HgCd3Cl8 (R-3m), O on Cl's site, site 18h at 0.16 0.84 0.58 / r2SCAN+rVV10 with HSE06 band edges / emission width at 300 K (electron capture at charge 0) 0.56 eV
Y0.5Bi0.5Al0.5Lu0.5O3/Sr0.5Ca0.5SnO3 on SrTiO3(001) / a dielectric-dependent hybrid + spin-orbit coupling (remark: this method failed a lab check: barrier for electrons) / electron barrier from the first layer into the second -0.998 eV
monoclinic Hf2ON2 (C2) / r2SCAN shifted to the HSE06 gap / refractive index at long wavelengths 2.52 / electronic permittivity 6.35 / refractive index at 589 nm 2.63 / birefringence at long wavelengths 0.118 / birefringence at 589 nm 0.137 / Abbe number 18
F-43m InSb(110)/F-43m TiCoSb(110) interface / r2SCAN+rVV10 / work of separation 1.44 J/m² / shortest distance across 2.42 Å / interface dipole 0.0314 eV
La3Cu2Zn2Si4 (Immm) / r2SCAN / electrons per atom (filled shells, La 5d) 2.3 / band centre from the Fermi level (filled shells, La 5d) -2.54 eV / electrons per atom (filled shells, La 4f) 0.2 / band centre from the Fermi level (filled shells, La 4f) -1.92 eV / electrons per atom (filled shells, Cu 3d) 9.7 / band centre from the Fermi level (filled shells, Cu 3d) -3.53 eV
hexagonal CaPt3B (P-6m2) / r2SCAN / interband ε2 (3 eV) 11 / interband ε2 (5 eV) 6.0
IrZnCuGa (F-43m) / HSE06 / volume 13.6 Å³/atom
tetragonal La2Rh4CoBi3 (P-4m2) / PBEsol / magnetic moment 0.22 μB/atom